Simulation summary

At the r²SCAN+U level, triclinic NiNb2O6 in P-1, no. 2 shows a paramagnetic Curie–Weiss temperature of 10 K.

According to r²SCAN+rVV10, tetragonal Ca2Bi4Sb in I4/mmm, no. 139 has a mean Bader effective charge Q_B of Ca of 1.38 e, a mean Bader effective charge Q_B of Bi of -0.54 e and a mean Bader effective charge Q_B of Sb of -0.60 e.